First-principles data

* PdTe₂Se₄ (#65): r2SCAN+rVV10 bulk modulus 47 GPa
* Sr₂GeP₂ (#14): r2SCAN+rVV10 bulk modulus 48 GPa
* lanthanum copper oxyselenide (LaCuOSe) (#129): r²SCAN bulk modulus 83 GPa
* double perovskite barium indium niobate: r²SCAN bulk modulus 157 GPa
* W₂Fe₃Si (#194): r²SCAN bulk modulus 237 GPa
* KPt₄Ge₁₂ (#204): r²SCAN bulk modulus 106 GPa
* KH₃F₄ (#167): r²SCAN bulk modulus 22 GPa
* WPdNi4 (F-43m): PBEsol bulk modulus 267 GPa
* Zr₅W₂ (#166): PBEsol (remark: doubtful: the cells may differ in a second way, such as a distortion that only some of them made, so their differences needn't come from the stated change) bulk modulus 118 GPa
* La₃Ni₂Si₃ (#63): r²SCAN bulk modulus 81 GPa
* Sr₃AsBi (#59): SevenNet-0 (machine-learned potential) bulk modulus 28 GPa
* Ca₂Pd₃AuIn₂ (#156): r²SCAN bulk modulus 78 GPa
* Rh₈Zn₅B₄ (#65): r²SCAN bulk modulus 217 GPa
* Sc2S2Te (Immm): rev-vdW-DF2 bulk modulus 54 GPa
* La₂ScTe (#166): SevenNet-l3i5 (machine-learned potential) bulk modulus 35 GPa
* Ba₄As₉P₃ (#1): PBEsol bulk modulus 38 GPa